First-principles data

Within r²SCAN, TlGe3TaO9 in P-6c2 is found to have a C$_V$ at 50 K of 67 J/(mol K), a C$_V$ at 100 K of 127 J/(mol K), a C$_V$ at 200 K of 210 J/(mol K), a C$_V$ at 298 K of 258 J/(mol K), a C$_V$ at 600 K of 316 J/(mol K) and a C$_V$ at 1000 K of 336 J/(mol K).
Within r²SCAN, trigonal Hf$_3$Co$_8$Au in #156 is found to have an energy above the convex hull of 35 meV per atom, an atomization energy per atom of 5.27 eV per atom, a DOS(E$_F$) of 1.01 per eV per atom, a bare linear specific-heat coefficient γ$_b$ of 28.6 mJ/(mol K²), a density of 12.4 g/cm3 and a heat of formation with spin-orbit effects included of -0.253 eV per atom.
amorphous Hf67Al22Ti11 oxide was studied in r2SCAN+rVV10 (remark: a learned potential made the glass), where its vibrational entropy at 300 K equals 2.21 k_B per atom and its zero-point energy equals 73.1 meV per atom.
Within r²SCAN, cubic Cs$_4$NaHg$_3$F$_{12}$ in #229 is found to have an energy above the convex hull of 0.0 meV per atom, an atomization energy per atom of 3.08 eV per atom, a DOS(E$_F$) of 0.27 per eV per atom, a bare linear specific-heat coefficient γ$_b$ of 12.6 mJ/(mol K²), a density of 6.12 g/cm3 and a heat of formation with spin-orbit effects included of -2.294 eV per atom.
La2Pd3PtP4 in P-4m2 was studied in r²SCAN, where its energy above the convex hull equals 101 meV per atom, its atomization energy per atom equals 5.01 eV per atom, its DOS(E$_F$) equals 0.30 per eV per atom, its bare linear specific-heat coefficient γ$_b$ equals 7.0 mJ/(mol K²), its density equals 8.44 g/cm3 and its heat of formation with spin-orbit effects included equals -1.064 eV per atom.
tetragonal CeEuV$_2$O$_8$ in #119 was studied in r²SCAN, where its energy above the convex hull equals 0.0 meV per atom, its atomization energy per atom equals 6.35 eV per atom, its DOS(E$_F$) equals 0.89 per eV per atom, its bare linear specific-heat coefficient γ$_b$ equals 25.1 mJ/(mol K²) and its density equals 5.04 g/cm3.
tetragonal Ru$_2$Pt in #139 was studied in PBEsol+DMFT, where its linear specific heat coefficient γ equals 7.290 mJ/(mol K²).
Within PBEsol, harmonic, rhombohedral CrB$_2$ in #166 is found to have an upper bound over lower bound of the lowest phononic bandgap from DFT-PBEsol (taken as 1 without a gap) of 1, a ZPE (PBEsol) of 102.2 meV per atom and a vibrational contribution to the entropy at T = 298 K from DFT-PBEsol of 29.7 J/(mol K). Experiment gives CrB2 (hexagonal, P6/mmm) a standard entropy of 32.9 J/(mol K) (298 K).